Ba2InSbS5 (Cmc21) was studied in r2SCAN+rVV10 (remark: has imaginary modes), where its most negative phonon frequency equals -92 1/cm, its maximum phonon wavenumber equals 345 1/cm and its highest zone-center longitudinal optical phonon frequency equals 344 1/cm.